Simulation summary

rev-vdW-DF2 predicts that TaW₃S₅Se₃ [Cm] has a unit cell volume of 462.2 Å³ and a number of atoms in the cell of 24.
r²SCAN gives NiMnS₂ [P3m1] a unit cell volume (12 atoms) of 191.8 Å³.
r²SCAN gives NbZr2CN2 [P3m1] a unit-cell volume of 71.73 Å³ and a number of atoms in the cell of 6.
r2SCAN+rVV10 gives Rb₂Zn₂Se₂S [C2/m] a unit-cell volume of 377.3 Å³ and a number of formula units Z of 2.
r2SCAN+rVV10 predicts that BeSiS₃ [C222₁] has a cell volume (Z = 4) of 358.8 Å³.
optPBE-vdW gives Ti4Ru [I4/m] a unit-cell volume of 161.3 Å³ and a number of atoms in the cell of 10.
MACE-MPA-0 (machine-learned potential) predicts that SrCu₄P₂ [R-3m] has a unit-cell volume (hexagonal axes, Z = 3) of 335.5 Å³ and a volume per atom of 15.98 Å³.
HSE06 predicts that NiPt₃Ge₂ [Pmc2₁] has a unit-cell volume of 177.8 Å³ and a number of formula units Z of 2.